DFT results

DFT (r2SCAN) run on Sr2Cu3Si5 (Ibam) finished: ε2 at 3 eV excluding the intraband (Drude) term = 16, ε2 at 5 eV excluding the intraband (Drude) term = 8.0
DFT (r2SCAN) run on 4H-gallium mononitride finished: a-axis lattice thermal conductivity at 300 K (r2SCAN, phonon BTE) = 183.52 W/(m K), b-axis lattice thermal conductivity at 300 K from the Boltzmann transport equation with r2SCAN = 183.52 W/(m K), r2SCAN BTE lattice thermal conductivity along c at 300 K = 158.23 W/(m K), κ-weighted median phonon MFP (r2SCAN, BTE, 300 K) = 287.8 nm, lattice contribution to the thermal conductivity at 300 K (directional average, single isotope per element, r2SCAN + BTE) = 241.78 W/(m K), four-phonon scattering rate of heat-carrying phonons normalized to their total rate at 300 K (Boltzmann equation, r2SCAN functional) = 5.5 % [measured: GaN (wurtzite, P63mc): thermal conductivity = 215 W/(m K) (in the basal plane, low defect density, natural isotopes), thermal conductivity = 225 W/(m K) (along c, low defect density, natural isotopes)]